Simulation summary

r2SCAN with HSE06 band edges gives N on O's site in MgZn7O8 (Cm) (site 2a at 0.28 0 0.67) an emission width at 300 K (hole capture at charge -1) of 0.40 eV. r2SCAN+rVV10 predicts that C16H15N3O5 (P-1, no. 2) has an electrons per atom (filled shells, C 2p) of 2.6, a band centre from the valence band top (filled shells, C 2p) of -5.34 eV, an electrons per atom (filled shells, H 1s) of 0.6, a band centre from the valence band top (filled shells, H 1s) of -5.79 eV, an electrons per atom (filled shells, O 2p) of 4.3 and a band centre from the valence band top (filled shells, O 2p) of -4.54 eV. r2SCAN+U shifted to the HSE06 gap gives Mn2V3O8 (C2/m) a refractive index at 589 nm (at 14° from a) of 2.28, a refractive index at 589 nm (nearly perpendicular to the ac plane) of 2.41 and a refractive index at 589 nm (nearly perpendicular to the ab plane) of 2.84. DFT (r2SCAN) predicts that Ni3Pd2Pt3 (Pmmm, no. 47) has a computed band gap with spin-orbit coupling of 0.00 eV.